Calculated properties

* MnSiO$_3$ clinopyroxene: rev-vdW-DF2 polycrystalline shear modulus G 40.3 GPa, effective isotropic Young modulus Y 104 GPa, ν$_{iso}$ 0.292, elastic stiffness c11 126 GPa, elastic stiffness c12 53.2 GPa, elastic stiffness c13 58.8 GPa